formula & symmetry & case & functional & result \\
\hline
ordered Cd0.25Zn0.75S & Amm2 & (001) biaxial strain, ε = +1.6% & r2SCAN meta-GGA & lowest optical phonon frequency at Γ (imaginary shown as negative) 54.26 cm-1; mean high-frequency relative permittivity 5.480; static refractive index n(0) averaged over directions 2.341 \\
strontium bromide & Fm-3m & at the lattice parameters of BaBr2 & r2SCAN meta-GGA & lowest optical phonon frequency at Γ (imaginary shown as negative) 68.40 cm-1 \\
Pb4CdSe5 & I4/mmm & - & GFN1-xTB (tight binding) & lowest optical phonon frequency at Γ (imaginary shown as negative) 21.95 cm-1 \\
K2GeH6 & P-3m1 & at the lattice parameters of K2SiH6 & DFT (PBEsol) & lowest optical phonon frequency at Γ (imaginary shown as negative) 120.2 cm-1 \\